formula  symmetry  functional  result
Bi2MgCaRb2  #115  PBEsol  conventional cell volume 228.5 Å³; number of atoms in the cell 6
InCoSi  #11  MACE-MPA-0 (machine-learned potential)  conventional cell volume 93.67 Å³; number of formula units Z 2; volume per atom 15.61 Å³
Bi4SeTe5  #166  LDA  conventional cell volume (hexagonal axes) 964.3 Å³; number of formula units Z 3
AgCaO2  #65  r2SCAN  conventional cell volume 211.0 Å³; number of formula units Z 4; volume per atom 13.19 Å³
Zr2Ag3Ge  Pmm2  HSE12s  conventional cell volume 111.5 Å³; number of formula units Z 1; volume per atom 18.59 Å³
TaHg2NaF6  #225  r2SCAN  conventional cell volume (Z = 4) 753.2 Å³; volume per atom 18.83 Å³
ordered Hf0.5Zr0.5O2  #119  PBEsol  conventional cell volume (12 atoms) 168.0 Å³; volume per atom 14.00 Å³
In3Hf10Sb3  #42  r2SCAN+rVV10  conventional cell volume (Z = 4) 1368 Å³; volume per atom 21.37 Å³
NaTl-type ZnLi  #227  PBE  conventional cell volume 234.6 Å³; number of atoms in the cell 16
Al3FeNb2  #194  r2SCAN  conventional cell volume (Z = 2) 181.2 Å³
CsCl-type RhMn  -  r2SCAN  conventional cell volume 27.61 Å³; number of atoms in the cell 2; volume per atom 13.80 Å³
BiIn2SbS2  #8  HSE06+D3(BJ)  conventional cell volume 327.1 Å³; number of atoms in the cell 12